1. film of cubic YZn(111) on cubic LaPd3(111): r²SCAN+rVV10 work of separation 2.56 J/m², shortest distance across 2.47 Å, contact potential -0.00238 eV